Computed values

PET-MAD-S 1.6 (machine-learned potential) predicts that WC-type AsTa has a cell volume (Z = 1) of 34.70 Å³ and a volume per atom of 17.35 Å³.
EAM (force field) gives intermetallic ZrPd$_3$ (I4/mmm, tetragonal) a volume of the conventional unit cell of 137.0 Å³, a number of atoms in the cell of 8 and a volume per atom of 17.13 Å³.
r2SCAN predicts that holmium copper silicide (Ho$_2$CuSi$_3$) (Fmmm, orthorhombic) has a unit cell volume of 877.9 Å³, a number of formula units Z of 8 and a volume per atom of 18.29 Å³.
r2SCAN+rVV10 gives cobalt palladium phosphide (CoPdP) (P4/nmm, tetragonal) a unit cell volume (Z = 2) of 73.75 Å³ and a volume per atom of 12.29 Å³.
r2SCAN gives francium radium mercury antimonide (FrRaHgSb) (F$\bar{4}$3m, cubic) a cell volume V of 687.7 Å³ and a number of atoms in the cell of 16.
PET-OMat-S+D3(BJ) (machine-learned potential) predicts that I$_2$OSr$_2$ (Ibam, orthorhombic) has a volume of the conventional unit cell (Z = 4) of 624.8 Å³ and a volume per atom of 31.24 Å³.
r2SCAN gives magnesium zinc sulfide (Mg$_2$Zn$_5$S$_7$) (R3m, rhombohedral) a volume of the conventional unit cell (hexagonal axes, 42 atoms) of 858.1 Å³.
r2SCAN gives intermetallic LaMg$_9$Rh$_2$ (I4$_1$/amd, tetragonal) a unit-cell volume (Z = 4) of 1013 Å³.